| crystal | symmetry | method | total magnetic moment [μB/formula unit] |
|---|---|---|---|
| FeSSe | Pmn2$_1$, no. 31 | r2SCAN | 0.00 |